{"compound": "rhombohedral Sc₂NaRbCl₈", "space_group": "R-3, #148", "method": "r²SCAN+rVV10 shifted to the HSE06 gap", "E_onset (direct absorption, α = 1/μm) [eV]": 6.11, "computed absorption edge offset above Eg [eV]": 0.01, "E_onset (direct absorption, α = 10/μm) [eV]": 6.17, "direct absorption coefficient at 589 nm [per μm]": 0.00, "ideal PCE at 0.5 μm absorber thickness (direct transitions only) [%]": 0.0}
{"compound": "rhombohedral Rh₃NiSc₂", "space_group": "R-3m, #166", "method": "DFT (r2SCAN)", "remark": "metallic, and in good metals electrons carry most of the heat", "K/G": 2.43, "longitudinal speed of sound [km s⁻¹]": 5.85, "transverse speed of sound [km s⁻¹]": 3.01, "average sound velocity [km s⁻¹]": 3.37, "θ_Debye [K]": 403, "minimum lattice thermal conductivity [W/(m K)]": 1.1}
{"compound": "monoclinic C₅H₅N₃S₃", "space_group": "C2/c, #15", "system": "(110) surface", "method": "r²SCAN+rVV10", "remark": "perhaps lowered by a distortion", "surface energy σ [J/m^2]": 0.22}
{"compound": "TiNi", "space_group": "P31m", "method": "DFT (r2SCAN)", "closest Ti–Ni contact distance [Å]": 2.43}